Simulation summary

Compound, Symmetry, Theory, Energy above hull [meV/atom], Cohesive energy [eV/atom], Density [g/cm³], Formation energy with spin-orbit coupling [eV/atom]
HgI3, "C2, #5", r²SCAN+rVV10, 8, 1.52, 5.97, -0.241
Na3Np2TiS6, C2/m, r²SCAN, 29, 4.65, 4.87, -1.761